{"formula": "CuPd₂Zn₃Zr₃", "sg": "No. 189", "xc": "r²SCAN", "energy above hull [meV/atom]": 1, "cohesive energy [eV/atom]": 4.23, "states at Fermi level [per eV per atom]": 0.64, "unenhanced Sommerfeld coefficient [mJ/(mol K²)]": 13.59, "density [g/cm³]": 8.16}
{"formula": "InNi₃(0001) surface", "sg": "No. 194", "case": "6.2 Å thick film", "xc": "PBEsol+DMFT", "electronic heat capacity coefficient γ [mJ/(mol K²)]": 43.60}
{"formula": "CdIn2S4", "sg": "Fd-3m", "xc": "r²SCAN", "isochoric heat capacity (50 K) [J/(mol K)]": 49.0, "isochoric heat capacity (100 K) [J/(mol K)]": 100.8, "isochoric heat capacity (200 K) [J/(mol K)]": 147.0, "isochoric heat capacity (298 K) [J/(mol K)]": 161.0, "isochoric heat capacity (600 K) [J/(mol K)]": 170.8, "isochoric heat capacity (1000 K) [J/(mol K)]": 173.6, "expt.": "heat capacity = 166.8 J/(mol K) (300 K)"}
{"formula": "CaLa2YRu", "sg": "P4/mmm", "xc": "r²SCAN", "energy above hull [meV/atom]": 62, "cohesive energy [eV/atom]": 4.24, "states at Fermi level [per eV per atom]": 0.95, "unenhanced Sommerfeld coefficient [mJ/(mol K²)]": 11.25, "density [g/cm³]": 4.83}
{"formula": "B₂V₄Zr", "sg": "No. 65", "xc": "r²SCAN", "energy above hull [meV/atom]": 90, "cohesive energy [eV/atom]": 5.73, "states at Fermi level [per eV per atom]": 0.51, "unenhanced Sommerfeld coefficient [mJ/(mol K²)]": 8.47, "density [g/cm³]": 6.18}
{"formula": "amorphous Si78Zr22 oxynitride with 21% N", "xc": "r²SCAN+rVV10", "remark": "a learned potential made the glass", "vibrational entropy at 300 K [k_B per atom]": 1.70, "zero-point energy [meV/atom]": 98.2}
{"formula": "AgCrPd₄", "sg": "No. 47", "xc": "r²SCAN", "energy above hull [meV/atom]": 32, "cohesive energy [eV/atom]": 3.89, "states at Fermi level [per eV per atom]": 0.95, "unenhanced Sommerfeld coefficient [mJ/(mol K²)]": 13.50, "density [g/cm³]": 10.69}
{"formula": "Cd₂Fe₃Si", "sg": "No. 166", "xc": "PBEsol+DMFT", "electronic heat capacity coefficient γ [mJ/(mol K²)]": 166.38}